We ran r2SCAN meta-GGA on La6CoRuSn2 (I4/mmm) and found that its states at the Fermi level per eV per atom of its element (La 5d) is 0.65, its states at the Fermi level per eV per atom of its element (La 4f) is 0.086, its states at the Fermi level per eV per atom of its element (Co 3d) is 0.19, its states at the Fermi level per eV per atom of its element (Ru 4d) is 0.27, its states at the Fermi level per eV per atom of its element (Sn 5s) is 0.006 and its states at the Fermi level per eV per atom of its element (Sn 5p) is 0.15.